Computed values

Crystal & Space group & Case & Functional & Result \\
\hline
Pd-Au-Bi compound Pd$_9$Au$_2$Bi & P4/mmm & - & r²SCAN & calculated band gap with spin-orbit coupling 0.00 eV \\
LaTiO$_3$ (lanthanum titanium oxide) & R$\bar{3}$c & - & r2SCAN+U & shear modulus 69.3 GPa; Young's modulus 184 GPa; Poisson ratio 0.33; density 6.23 g/cm³; hydrostatic bulk modulus 177 GPa; universal anisotropy index 0.45 \\
MgZn$_3$Se$_4$ (magnesium zinc selenide) & I$\bar{4}$2m & valence-band holes & HSE06+SOC & highest power factor over relaxation time (with a coefficient of at least 100 microvolt per K, 600 K) 25 ×10¹⁰ W/(m K² s) \\
CdHg2ZnTe4 & P-4m2 & +2% biaxial strain in the (110) plane, other dimensions held & PET-OMat-S (machine-learned potential) & lowest optical phonon at the zone centre (negative if imaginary) 24.86 cm⁻¹ \\